First-principles data

vdW-DF-C09 gives alpha-Ta2C (space group P-3m1) (+1.6% biaxial strain in the (11-20) plane) (remark: doubtful) an average vF of 3.866 10⁵ m/s.